[r2SCAN] Nb6Mo5Zn (Immm, #71): energy above hull = 43 meV/atom, cohesive energy = 5.78 eV/atom, states at Fermi level = 0.60 per eV per atom, unenhanced Sommerfeld coefficient = 16.9 mJ/(mol K²), density = 9.18 g/cm³
[r2SCAN] Ni2Al2Si (P-3m1, #164): energy above hull = 15 meV/atom, cohesive energy = 4.82 eV/atom, states at Fermi level = 0.24 per eV per atom, unenhanced Sommerfeld coefficient = 2.80 mJ/(mol K²), density = 5.13 g/cm³
[r2SCAN] IrPt (R-3m, #166): entropy at 298.15 K = 78.52 J/(mol K)
[PBEsol+DMFT] Fe3Sn (P63/mmc, #194), (10-10) biaxial strain, ε = +0.5%: electronic heat capacity coefficient γ = 147.76 mJ/(mol K²)
[r2SCAN] CdIn2SnO6 (R-3, #148): lowest optical phonon at the zone centre (negative if imaginary) = 89.38 cm⁻¹, mean linear thermal expansion coefficient at 300 K = 4.505 10⁻⁶/K, mean Grüneisen parameter at 300 K = 0.764, heat capacity at constant pressure at 300 K = 199.8 J/(mol K), entropy at 298.15 K = 216.4 J/(mol K)
[r²SCAN+rVV10] Tl2U2SnTe6 (C2/m, #12): energy above hull = 37 meV/atom, cohesive energy = 3.88 eV/atom, states at Fermi level = 0.13 per eV per atom, unenhanced Sommerfeld coefficient = 3.4 mJ/(mol K²), density = 7.18 g/cm³, formation energy with spin-orbit coupling = -0.665 eV/atom
[PBEsol+DMFT] W2Ni4Al3Ge3 (I4/mmm, #139): electronic heat capacity coefficient γ = 14.32 mJ/(mol K²)
[r²SCAN+rVV10, harmonic, at constant volume] VBO4 (I-4, #82): harmonic heat capacity at 298 K by r2SCAN = 90.6 J/(mol K)
[PBEsol+DMFT] Ti2NbSi2 (P4/mbm): electronic heat capacity coefficient γ = 6.275 mJ/(mol K²)
[r2SCAN] Sc2Se2Te (Immm, #71): lowest optical phonon at the zone centre (negative if imaginary) = 52.98 cm⁻¹, mean linear thermal expansion coefficient at 300 K = 11.04 10⁻⁶/K, mean Grüneisen parameter at 300 K = 1.025, heat capacity at constant pressure at 300 K = 119.70 J/(mol K), entropy at 298.15 K = 184.60 J/(mol K)
[r2SCAN] CuZnSn (F-43m, #216): energy above hull = 69 meV/atom, cohesive energy = 2.88 eV/atom, states at Fermi level = 0.30 per eV per atom, unenhanced Sommerfeld coefficient = 2.10 mJ/(mol K²), density = 7.61 g/cm³, formation energy with spin-orbit coupling = -0.003 eV/atom
[r2SCAN] Ti4CON2 (P2/m, #10): energy above hull = 17 meV/atom, cohesive energy = 6.79 eV/atom, states at Fermi level = 0.37 per eV per atom, unenhanced Sommerfeld coefficient = 6.96 mJ/(mol K²), density = 5.29 g/cm³
[PBEsol+DMFT] AgNiIn2 (P-6m2, #187): electronic heat capacity coefficient γ = 5.660 mJ/(mol K²)
[r2SCAN] YMg2Pt9 (R-3m, #166): energy above hull = 102 meV/atom, cohesive energy = 5.56 eV/atom, states at Fermi level = 0.68 per eV per atom, unenhanced Sommerfeld coefficient = 19.2 mJ/(mol K²), density = 14.92 g/cm³, formation energy with spin-orbit coupling = -0.649 eV/atom
[r²SCAN, harmonic, at constant volume] Zr6PtBi2 (P-62m, #189): harmonic heat capacity at 298 K by r2SCAN = 216.0 J/(mol K)
[PBEsol+DMFT] (100) Ru2Ir3Co2 surface (C2/m, #12), 8.7-Å-thick slab: electronic heat capacity coefficient γ = 52.192 mJ/(mol K²)
[PBEsol+DMFT] MnV2S6 (C2/m, #12): electronic heat capacity coefficient γ = 28.881 mJ/(mol K²)
[PBEsol+DMFT] Ni3GaTe2 (P63/mmc, #194), isolated sheet, layer count 4: electronic heat capacity coefficient γ = 10.668 mJ/(mol K²)
[PBEsol+DMFT] NbRuCo (P63/mmc, #194): electronic heat capacity coefficient γ = 7.974 mJ/(mol K²)
[r2SCAN] orthorhombic-I ZrO2 (Pbca, #61): isochoric heat capacity (50 K) = 5.1 J/(mol K), isochoric heat capacity (100 K) = 19.5 J/(mol K), isochoric heat capacity (200 K) = 43.5 J/(mol K), isochoric heat capacity (298 K) = 56.4 J/(mol K), isochoric heat capacity (600 K) = 69.3 J/(mol K), isochoric heat capacity (1000 K) = 72.6 J/(mol K); vs measured: ZrO2 (amorphous): heat capacity 55.47 J/(mol K)
[r2SCAN] A15 Nb3Te: isochoric heat capacity (50 K) = 23.2 J/(mol K), isochoric heat capacity (100 K) = 62.4 J/(mol K), isochoric heat capacity (200 K) = 87.6 J/(mol K), isochoric heat capacity (298 K) = 94.0 J/(mol K), isochoric heat capacity (600 K) = 98.4 J/(mol K), isochoric heat capacity (1000 K) = 99.2 J/(mol K)
[r2SCAN] DyRhIn5 (P4/mmm): energy above hull = 0.0 meV/atom, states at Fermi level = 0.29 per eV per atom, unenhanced Sommerfeld coefficient = 4.76 mJ/(mol K²), density = 8.78 g/cm³
[PBEsol+DMFT] Ti2TaSi2 (P4/mbm, #127): electronic heat capacity coefficient γ = 5.965 mJ/(mol K²)
[r2SCAN] Sc5Pd6Zn (Immm, #71): energy above hull = 23 meV/atom, cohesive energy = 4.70 eV/atom, states at Fermi level = 0.52 per eV per atom, unenhanced Sommerfeld coefficient = 14.9 mJ/(mol K²), density = 7.47 g/cm³